Calculated properties

At the r²SCAN level, Ba2CdCu in R3m shows a cell volume (hexagonal axes, 12 atoms) of 496.1 Å³ and a volume per atom of 41.34 Å³.
According to r2SCAN+D3(BJ)-ATM, DyLaRu6BC3 in P-6m2 (remark: doubtful: the cell isn't fully relaxed) has a cell volume V (Z = 1) of 153.0 Å³.
At the MACE-MPA-0 (machine-learned potential) level, HfSn2C3 in P3m1 shows a conventional cell volume of 96.89 Å³ and a number of atoms in the cell of 6.
At the LDA level, HfWO5 in I4mm shows a unit cell volume (14 atoms) of 261.5 Å³.
According to LDA, LuZn3PAs2 in P-6m2 has a volume of the unit cell of 165.4 Å³ and a number of atoms in the cell of 7.
According to r2SCAN+rVV10, Na2AgSbBr6 in C2/m has a volume of the unit cell (20 atoms) of 577.0 Å³ and a volume per atom of 28.85 Å³.
At the GGA-PBE level, SnSi3 in R3m shows a volume of the conventional unit cell (hexagonal axes, 12 atoms) of 287.7 Å³.
At the r2SCAN+rVV10 level, α-yttrium trialuminide shows a cell volume V of 156.0 Å³ and a number of formula units Z of 2.